Computed values

1. I3O13RbV2 (space group Ima2): r2SCAN with spin–orbit coupling valence-band spin-splitting energy 4 meV, spin splitting Δ_CB 0.00 meV
2. BBr6Tl3 (space group Cmc21): r2SCAN+rVV10 n(Tl 6s) per atom summed over filled states 1.9, centroid of the occupied Tl 6s PDOS (E_VBM = 0) -3.44 eV, n(Tl 6p) per atom summed over filled states 0.9, n(B 2p) per atom summed over filled states 2.2, n(Br 4p) per atom summed over filled states 5.2, centroid of the occupied Br 4p PDOS (E_VBM = 0) -1.96 eV